{"compound": "K2Na2Mg3H10", "space_group": "I4/mmm", "method": "r2SCAN meta-GGA", "unit cell volume (Z = 2) [Å³]": 428.7}
{"compound": "HgPd3C", "space_group": "Pm-3m, cubic", "method": "DFT (PBE)", "unit cell volume [Å³]": 73.91, "number of atoms in the cell": 5}
{"compound": "ScFe2", "space_group": "Fd-3m", "method": "r2SCAN meta-GGA", "unit cell volume [Å³]": 349.0, "number of atoms in the cell": 24, "volume per atom [Å³]": 14.54}
{"compound": "AlB5N6", "space_group": "Cm, monoclinic", "method": "rev-vdW-DF2", "unit cell volume (Z = 2) [Å³]": 208.0, "volume per atom [Å³]": 8.665}
{"compound": "Cu3Au3Ti2ZrHf3", "space_group": "Cmm2, orthorhombic", "method": "HISS", "unit cell volume [Å³]": 416.1, "number of atoms in the cell": 24, "volume per atom [Å³]": 17.34}
{"compound": "Sc11Ni4Al9", "space_group": "Cmmm", "method": "r2SCAN meta-GGA", "unit cell volume [Å³]": 860.6, "number of atoms in the cell": 48}
{"compound": "Mo2RuNb", "space_group": "P4/mmm, tetragonal", "method": "r2SCAN meta-GGA", "unit cell volume (Z = 1) [Å³]": 62.74}
{"compound": "Ni9Ge2Si", "space_group": "P4/mmm, tetragonal", "method": "r2SCAN meta-GGA", "unit cell volume [Å³]": 129.7, "number of formula units Z": 1}
{"compound": "Ag2BaKPo4", "space_group": "I4mm, tetragonal", "method": "r2SCAN meta-GGA", "unit cell volume [Å³]": 544.6, "number of atoms in the cell": 16}
{"compound": "ZnMg4STe2Se2", "space_group": "P1, triclinic", "method": "SevenNet-l3i5 (machine-learned potential)", "unit cell volume [Å³]": 281.1, "number of formula units Z": 1, "volume per atom [Å³]": 28.11}
{"compound": "CoSrO2", "space_group": "Cmcm, orthorhombic", "method": "r2SCAN meta-GGA", "unit cell volume [Å³]": 219.8, "number of atoms in the cell": 16}
{"compound": "SnTi3", "space_group": "Pm-3m, cubic", "method": "PET-OMat-S (machine-learned potential)", "unit cell volume (4 atoms) [Å³]": 71.93}